Formula, Symmetry, Theory, Remark, Net magnetic moment [μB/formula unit]
CrSb₂ (chromium diantimonide), "Pnnm, orthorhombic", PBEsol, not the ground state; doubtful: it relaxed to a cell whose proportions differ from the given one's by over 8%, 2.00
CsTlF₃, "Fm3̄m, cubic", r²SCAN+rVV10, -, 0.00
La₃MnBi₅, "P6₃/mcm, hexagonal", r2SCAN, -, 3.82
SrCoMnN₂, "P4₂/mmc, tetragonal", r2SCAN, -, 2.0
Ti₆B₂C₃O₂, "R3̄m, rhombohedral", r2SCAN, -, 0.00
Y₃Ru₃GeAs₂, "P6̄2m, hexagonal", r2SCAN, the magnetic order is undecided, 0.2
BiScTeO₆, "P3̄1c, trigonal", r2SCAN, -, 0.00
GdTe₃ (gadolinium tritelluride), "Cmcm, orthorhombic", r²SCAN+rVV10, -, 0.00